## Mg2Nb2O7 (magnesium niobium oxide) [#12]
r2SCAN, of the electrons alone, at long wavelengths results
Δn: 0.128
refractive index: 1.874